Simulation summary

According to PBEsol, AuCdF5 (space group P-1, no. 2) (remark: doubtful) has a lattice constant b of 5.066 Å.